Formula	Symmetry	Theory	Result
hafnium nickel silicide Hf₃Ni₂Si₃	Cmcm, no. 63	SevenNet-0 (machine-learned potential)	unit-cell volume (32 atoms) 489.8 Å³; volume per atom 15.31 Å³
cesium sodium lanthanum chloride CsNa₂LaCl₆	R3, no. 146	r²SCAN+rVV10	volume of the conventional unit cell (hexagonal axes) 888.6 Å³; number of atoms in the cell 30
Ru-Al compound RuAl₇	Fmmm, no. 69	PBEsol	unit cell volume 480.6 Å³; number of atoms in the cell 32
Sr-Pd-Cu compound SrPd₂Cu₃	P6/mmm, no. 191	r2SCAN	unit cell volume (Z = 1) 100.6 Å³
copper cobalt chloride Cu₂CoCl₄	I-42m, no. 121	r2SCAN	unit-cell volume 297.3 Å³; number of formula units Z 2
WIr2Al	P4/mmm	PET-MAD-S 1.6 (machine-learned potential)	unit cell volume 56.97 Å³; number of atoms in the cell 4; volume per atom 14.24 Å³
Sn₈S₃SeTe₄	R-3m, no. 166	r2SCAN	conventional cell volume (hexagonal axes) 1368 Å³; number of formula units Z 3
Cs3LaBr6	P21/c	r2SCAN	unit cell volume 928.2 Å³; number of formula units Z 2; volume per atom 46.41 Å³
PdPtPI	P3m1, no. 156	r2SCAN	cell volume 80.47 Å³; number of atoms in the cell 4
potassium scandium selenide KScSe₂	R-3m, no. 166	r2SCAN	unit cell volume (hexagonal axes) 313.0 Å³; number of atoms in the cell 12
Sc₃BN₄	P3m1, no. 156	LAK	unit cell volume 103.8 Å³; number of formula units Z 1
Sc2Mg3Ti2B12N	R3m	r2SCAN	cell volume V (hexagonal axes, 60 atoms) 570.0 Å³